{"compound": "Mo6Co7", "space_group": "R-3m", "method": "r2SCAN, with independent particles", "thin-film extinction coefficient (k) at λ = 193 nm": 2.59, "refractive index n of the film at 193 nm": 0.96}
{"compound": "CsCaN₃O₆", "space_group": "R3, no. 146", "method": "r2SCAN shifted to the HSE06 gap", "ordinary index no at 589 nm (E ⊥ c)": 1.64, "index of refraction along c at a wavelength of 589 nm": 1.66}
{"compound": "Na2CuScF7", "space_group": "Pnma", "method": "r²SCAN", "magnetization M [μB/atom]": 0.0}
{"compound": "HfTaGa", "space_group": "Ima2", "method": "r²SCAN", "44 component of the elastic stiffness tensor in Voigt notation [GPa]": 98.8, "55 component of the elastic stiffness tensor in Voigt notation [GPa]": 132, "66 component of the elastic stiffness tensor in Voigt notation [GPa]": 124}
{"compound": "KH₃F₄", "space_group": "R3̄c, no. 167", "method": "HSE", "calculated smallest direct band-gap energy Eg,dir [eV]": 9.99, "calculated Eg (with SOC) [eV]": 9.98}
{"compound": "La₂GeI₂", "space_group": "R3̄m, no. 166", "system": "at 6 GPa", "method": "HSE", "calculated band-gap energy [eV]": 0.4}
{"compound": "EuSr₃Cl₈", "space_group": "I4/mmm, no. 139", "method": "r2SCAN+rVV10", "opposite-spin valence band edge below the VBM [eV]": 4.07, "opposite-spin conduction band edge above the CBM [eV]": 0.20}
{"compound": "SrMgAg2Al2", "space_group": "P-3m1", "method": "r²SCAN", "abs(CQ) for Al [MHz]": 5.90, "highest nuclear quadrupole resonance frequency of aluminum [MHz]": 1.77}
{"compound": "Y₇Sr", "space_group": "Fm3̄m, no. 225", "method": "r²SCAN", "largest sphere-integrated spin magnetic moment [μ_B]": 0.63}
{"compound": "AlPd₄Si", "space_group": "Pnma, no. 62", "method": "r²SCAN", "ρλ figure of merit along the worst transport axis [×10⁻¹⁶ Ω m²]": 23.3}
{"compound": "tetragonal yttrium dicarbide", "system": "dilute Al dopant", "method": "r²SCAN", "remark": "it replaces C; with a chemical potential of 0.0 eV for the replaced atom", "dissolution energy from the elemental solute [eV]": 2.05}
{"compound": "Ca6HfO8", "space_group": "Fm-3m", "system": "(210) surface, ending in O over Ca4O2, from the bulk band edges", "method": "HSE", "surface ionization potential [eV]": 5.4}
{"compound": "LiLuBaS₂Te", "space_group": "Cmcm, no. 63", "method": "PET-MAD-S 1.6+D3(BJ) (machine-learned potential)", "atomic volume [Å³ per atom]": 26}
{"compound": "ordered InSb₀.₅As₀.₅", "space_group": "P4̄m2, no. 115", "method": "r2SCAN+rVV10", "∂Pa/∂T at constant strain at room temperature [MPa/K]": 0.80, "thermal pressure slope ∂Pth/∂T along b at room temperature [MPa/K]": 0.80, "thermal pressure coefficient along the c axis at room temperature [MPa/K]": 0.78}
{"compound": "C6H5N2NaO6", "space_group": "C2", "method": "r²SCAN", "r2SCAN band gap without spin-orbit coupling [eV]": 1.84}
{"compound": "Co2P3O10", "space_group": "C2/c", "method": "r2SCAN+U", "AFM–PM transition temperature TN [K]": 63, "TMF [K]": 175, "asymptotic Curie temperature [K]": 82, "width of the magnon spectrum [meV]": 44, "maximum magnon velocity [km/s]": 7.4}
{"compound": "BaLaPd2O4", "space_group": "P4/mmm", "method": "r²SCAN", "photon-energy span of the optically clear window above the lowest-lying plasmon mode [eV]": 0.00, "hyperbolic bandwidth [eV]": 0.99, "CIELAB chroma C*ab": 4, "lightness in CIE L*a*b* colour space": 52, "a* (CIE 1976 L*a*b*)": -1, "CIELAB b*": 3}
{"compound": "molybdenum sulfoselenide", "space_group": "P3̄m1, no. 164", "system": "Se-on-Mo antisite defect", "method": "r2SCAN+rVV10 with HSE06 band edges", "remark": "further charges may be stable", "N_unpaired (q = 0)": 0.00, "N_unpaired (q = -1)": 1, "N_unpaired (q = -2)": 0.00}
{"compound": "Y₂TeSe₂", "space_group": "Immm, no. 71", "system": "substitutional F impurity at the Se site", "method": "HSE", "(+/0) charge transition level above the VBM [eV]": 2.11, "(+/0) charge transition level below the CBM [eV]": 0.03}
{"compound": "Hf₂MgNa₂S₆", "space_group": "C2/m, no. 12", "method": "r2SCAN shifted to the HSE06 gap", "refractive index at 589 nm normal to the ab plane": 2.34, "index of refraction for b-polarized light (589 nm)": 2.61, "refractive index at 589 nm for light polarized along a": 2.62}
{"compound": "Ga₂Ir₂Sc", "space_group": "I4/mmm, no. 139", "system": "on the lattice of LaIr2Ga2", "method": "r²SCAN", "lowest zone-centre optic mode frequency (negative when imaginary) [cm⁻¹]": -81.43}
{"compound": "ScNa₂Rb₃F₉", "space_group": "P3̄m1, no. 164", "method": "r²SCAN", "calculated band gap of the insulating spin channel [eV]": 7.96}
{"compound": "K2MnS2", "space_group": "Ibam", "method": "r²SCAN", "bulk modulus B0 [GPa]": 28}
{"compound": "Na2MgSiSe4", "space_group": "I-42m", "method": "r²SCAN", "enthalpy of formation [eV per atom]": -1.1}